r2SCAN+rVV10 run on CsGdSeS in P63mc finished: unit-cell volume (Z = 2) = 246.6 Å³, volume per atom = 30.82 Å³
r2SCAN run on Au2HPS4 in P1 finished: unit cell volume (Z = 1) = 192.3 Å³
PET-OMAD-S (machine-learned potential) run on Hf3ZrAl2 in P-3m1 finished: unit cell volume = 117.2 Å³, number of atoms in the cell = 6
r2SCAN+rVV10 run on LuTaO4 in Pc finished: cell volume V = 143.7 Å³, number of atoms in the cell = 12
r2SCAN run on Sr3MgZn in Cmcm finished: unit cell volume = 750.2 Å³, number of atoms in the cell = 20, volume per atom = 37.51 Å³
LDA run on CClN in R3m finished: cell volume (hexagonal axes) = 156.6 Å³, number of atoms in the cell = 9, volume per atom = 17.40 Å³
LDA run on KZnAs in P63/mmc finished: conventional cell volume (Z = 2) = 145.7 Å³
PBE run on CsGaSe3 in P21/c finished: cell volume (20 atoms) = 712.2 Å³, volume per atom = 35.61 Å³